First-principles data

| Compound | Symmetry | Theory | Remark | Result |
|---|---|---|---|---|
| LaYGa2O6 | C2/c | r²SCAN+rVV10 | - | net moment 0.00 μB per formula unit |
| tetragonal InRbTe₂ | No. 140 | r2SCAN meta-GGA | - | total spin moment per formula unit 0.00 μB |
| cubic MoSc₂N₄ | No. 227 | r2SCAN meta-GGA | - | net moment per formula unit 0.00 μB |
| MnIrBi3 | Cmmm | DFT (PBEsol) | another spin order may be lower | total spin moment per formula unit 3.68 μB |
| trigonal MoTiNa₂O₆ | No. 163 | r2SCAN meta-GGA | - | total magnetic moment 0.00 μB per formula unit |
| cubic AlRuSr₂O₆ | No. 225 | PBEsol+SOC | not the ground state | total spin moment per formula unit 2.46 μB |
| tetragonal Ni₉Co₁₂Te₄ | No. 99 | r2SCAN meta-GGA | the magnetic order is undecided | magnetic moment 27.13 μB per formula unit |
| orthorhombic SnCdAg₂S₄ | No. 31 | r2SCAN meta-GGA | - | net moment per formula unit 0.00 μB |
| rhombohedral Zn₃O₂ | No. 166 | r2SCAN meta-GGA | - | total magnetic moment 0.00 μB/formula unit |
| monoclinic SnHgCu₂Se₂S₂ | No. 5 | HSE06 hybrid DFT | - | net magnetic moment per formula unit 0.00 μB |
| tetragonal RuPrSi | No. 129 | DFT (PBE) | 4f moments left out | net magnetic moment 0.00 μB/formula unit |
| monoclinic RuK₂Cl₆ | No. 12 | r²SCAN+rVV10 | - | total magnetic moment per formula unit 0.00 μB |
| cubic MnVK₂H₆ | No. 225 | r²SCAN+rVV10 | - | magnetic moment 8.0 μB per formula unit |
| CaNbAsSe | P63mc | HSE06 hybrid DFT | - | magnetic moment 0.00 μB/formula unit |
| NaMn2O4 | Pmma | r²SCAN+U | - | magnetic moment per formula unit 0.00 μB |
| rhombohedral Ba₂LiNCl₂ | No. 160 | r2SCAN meta-GGA | - | total spin moment 0.00 μB per formula unit |
| Co2PtNiAl4 | Amm2 | vdW-DF-C09 | doubtful: it relaxed to a cell whose proportions differ from the given one's by over 8% | magnetic moment 0.33 μB per formula unit |
| tetragonal HfCs₂Br₄F₂ | No. 139 | r²SCAN+rVV10 | - | net magnetic moment 0.00 μB/formula unit |
| monoclinic MgS₂C₂N₂ | No. 12 | r2SCAN meta-GGA | - | net magnetic moment per formula unit 0.00 μB |
| Zn2Ta2NF11 | I4/mmm | HSE06 hybrid DFT | - | total magnetic moment 0.00 μB per formula unit |
| Ti2AuBe2 | P4/mbm | DFT (PBEsol) | - | net moment 0.00 μB per formula unit |
| tetragonal Cu₂O₆Se | No. 132 | r²SCAN+rVV10 | - | magnetic moment 2.00 μB/formula unit |
| orthorhombic MgNiSnO₉P₂ | No. 62 | r²SCAN+U | - | net moment per formula unit 2.00 μB |
| monoclinic Sr₂Sb₂O₂S₃ | No. 5 | r2SCAN meta-GGA | - | net moment 0.00 μB/formula unit |